Simulation summary

Cu2 O1 (Fd-3m) / r2SCAN+rVV10 / conventional cell volume (Z = 8): 581.8 Å³
β-tridymite SiO2 / PW91 / conventional cell volume: 211.9 Å³ / number of atoms in the cell: 12
Janus SnSSe (P3m1) / PBE+D3(BJ) / conventional cell volume (3 atoms): 72.11 Å³
Be1 Pb1 S4 Zn2 (I-42m) / PET-OMat-S (machine-learned potential) / conventional cell volume (Z = 2): 340.7 Å³
Ge1 Mn2 Se4 (Cmmm) / HISS (remark: not the ground state) / conventional cell volume (Z = 2): 314.5 Å³ / volume per atom: 22.47 Å³
Ge1 Hf3 Si2 Ti3 (P-62m) / DFT (PBEsol) / conventional cell volume (Z = 1): 152.4 Å³
rutile SnO2 (P42/mnm) / DFT (PBE) / conventional cell volume (6 atoms): 76.99 Å³
S2 Y1 (P4/nmm) / vdW-DF3-opt2 / conventional cell volume (Z = 2): 116.4 Å³
MoNbCN (P4/mmm) / PET-OMat-S (machine-learned potential) / conventional cell volume (4 atoms): 42.92 Å³
Cu2 S4 Sn1 Zn1 (I-42m) / DFT-LDA / conventional cell volume (Z = 2): 301.0 Å³
rock-salt InN (Fm-3m) / r2SCAN meta-GGA / conventional cell volume (Z = 4): 100.9 Å³
RhSiI (P4/nmm) / optB86b-vdW / conventional cell volume (6 atoms): 166.1 Å³ / volume per atom: 27.69 Å³